Computed values

formula, symmetry, functional, remark, result
cubic Co6BPb2, Fm-3m, DFT (PBEsol), -, volume of the conventional unit cell 435.1 Å³; number of atoms in the cell 36; volume per atom 12.09 Å³
Rb2CdF2Cl2, I4/mmm, r2SCAN meta-GGA, -, volume of the conventional unit cell 332.4 Å³; number of atoms in the cell 14; volume per atom 23.74 Å³
rhombohedral RbCl3, R-3m, HSE06 hybrid DFT, -, "volume of the conventional unit cell (hexagonal axes, 12 atoms) 534.0 Å³; volume per atom 44.50 Å³"
monoclinic Cr2Ni3O6, C2/m, r2SCAN+U, -, volume of the conventional unit cell (Z = 2) 213.8 Å³
orthorhombic Al2Ni2Pd2TiHf, Pmn21, DFT (PBEsol), -, volume of the conventional unit cell (16 atoms) 228.2 Å³
trigonal Mg2BaP2, P-3m1, DFT-LDA, -, volume of the conventional unit cell 119.6 Å³; number of atoms in the cell 5; volume per atom 23.91 Å³
Zr2W3Si, P4332, r2SCAN meta-GGA, -, volume of the conventional unit cell (24 atoms) 425.3 Å³; volume per atom 17.72 Å³
MnN, I4/mmm, PET-OMat-S (machine-learned potential), -, volume of the conventional unit cell 33.53 Å³; number of atoms in the cell 4
hexagonal W2BaO7, P-6m2, HSE06 hybrid DFT, -, volume of the conventional unit cell (10 atoms) 301.3 Å³; volume per atom 30.13 Å³
orthorhombic ReMo3S8, Pmm2, PBE+D3(BJ), -, volume of the conventional unit cell 205.7 Å³; number of atoms in the cell 12; volume per atom 17.15 Å³
monoclinic NiCo8Cu2, C2/m, PET-OMat-S (machine-learned potential), -, volume of the conventional unit cell 242.5 Å³; number of formula units Z 2
orthorhombic dysprosium ferrite, -, HSE06+D3, -, volume of the conventional unit cell 219.0 Å³; number of atoms in the cell 20
CaZnO2, R3m, DFT (PBEsol), -, "volume of the conventional unit cell (hexagonal axes, Z = 3) 173.6 Å³"
tetragonal Al9Pt2Ba, I41/amd, r2SCAN meta-GGA, -, volume of the conventional unit cell 850.1 Å³; number of atoms in the cell 48; volume per atom 17.71 Å³
cubic AlIrZrMg, F-43m, r2SCAN meta-GGA, -, volume of the conventional unit cell 265.0 Å³; number of atoms in the cell 16; volume per atom 16.56 Å³
monoclinic SnIn4Sb2Se, C2, DFT (PBEsol), -, volume of the conventional unit cell 539.1 Å³; number of formula units Z 2; volume per atom 33.69 Å³
cubic BiTlK2Cl6, Fm-3m, PET-OMAD-S (machine-learned potential), -, volume of the conventional unit cell (Z = 4) 1426 Å³
hexagonal LuCsSe2, P63/mmc, r2SCAN+D3(BJ)-ATM, -, volume of the conventional unit cell (8 atoms) 245.8 Å³; volume per atom 30.72 Å³
rhombohedral SnIn5, R32, SevenNet-l3i5 (machine-learned potential), doubtful: it relaxed to a cell whose proportions differ from the given one's by over 8%, "volume of the conventional unit cell (hexagonal axes, Z = 3) 498.8 Å³"
tetragonal Fe2CaSiP, I4mm, optB88-vdW, -, volume of the conventional unit cell 148.6 Å³; number of atoms in the cell 10; volume per atom 14.86 Å³
CsCl-type GaIr, -, r2SCAN meta-GGA, -, volume of the conventional unit cell 27.74 Å³; number of atoms in the cell 2; volume per atom 13.87 Å³
In2PAs, Pmn21, PBE+D3(BJ), -, volume of the conventional unit cell 218.2 Å³; number of formula units Z 2
hexagonal tripotassium phosphide, P63/mmc, DFT-LDA, -, volume of the conventional unit cell 256.5 Å³; number of atoms in the cell 8
orthorhombic Ag2Ni, Fmmm, DFT (PBE), -, volume of the conventional unit cell 186.0 Å³; number of formula units Z 4